Simulation summary

With GGA-PBEsol, we obtain for the (011) face of Ni8GaAs2 (Immm, No. 71) (NM calculation) a surface energy per unit area of 1.76 J/m2.

With r2SCAN+rVV10, we obtain for the (130) face of Hg5Pb (Pmmn, No. 59) a surface energy per unit area of 0.44 J/m2.

Calculations on the (10-14) face of Al3CrO6 (R-3, No. 148) with r²SCAN yield a surface energy per unit area of 1.83 J/m2.

With r2SCAN+rVV10, we obtain for the (31-1) surface of Ca2Sn2As3P (C2) (remark: perhaps lowered by a distortion) a surface energy per unit area of 0.65 J/m2.

With r2SCAN+rVV10, we obtain for the (201) surface of Sb2TeS2 (C2/m) a surface energy per unit area of 0.20 J/m2.

Calculations on the (10-12) surface of LiIrMo3O8 (P63mc) with r2SCAN+U (remark: may be polar) yield a surface energy per unit area of 1.80 J/m2.

Calculations on the (001) surface of HgCdSbCl (Pmma) with r2SCAN+rVV10 yield a surface energy per unit area of 0.19 J/m2.

Calculations on the (100) face of SmSbO4 (P2_1/c, No. 14) with r²SCAN yield a surface energy per unit area of 1.13 J/m2.

Calculations on the (110) face of In2SnBr2I2 (C2/m, No. 12) (thickness t = 12.4 Å) with rMS-RPBEl (remark: doubtful: it includes the strain energy of another functional's geometry) yield a surface energy per unit area of 0.02 J/m2.

With r²SCAN, we obtain for the (010) face of In2Ga2P3As (Cm, No. 8) (thickness t = 4.0 Å) a surface energy per unit area of 0.54 J/m2.

With r²SCAN, we obtain for the (101) face of brownmillerite (Ca2FeAlO5) (remark: may be polar) a surface energy per unit area of 1.42 J/m2.

With r2SCAN+rVV10, we obtain for the (111) face of PbSe2 (Pa-3, No. 205) (remark: may be polar) a surface energy per unit area of 0.37 J/m2.

Calculations on the (010) face of ordered Sc0.5Ga0.5N (C2/m, No. 12) (thickness t = 7.7 Å) with r²SCAN (remark: doubtful: the cell's symmetry or starting geometry may have kept it from a lower structure) yield a surface energy per unit area of 2.56 J/m2.

With r²SCAN, we obtain for the (010) face of CaIr2B2 (Fddd, No. 70) (terminated by B over CaIr2) a surface energy per unit area of 2.02 J/m2.

Calculations on the (001) surface of SrSi(AsO4)2 (C2/m) (ending in half a plane of Sr over O) with r²SCAN yield a surface energy per unit area of 0.83 J/m2.

Calculations on the (001) face of AlNbO4 (Pbcn, No. 60) with r²SCAN yield a surface energy per unit area of 1.13 J/m2.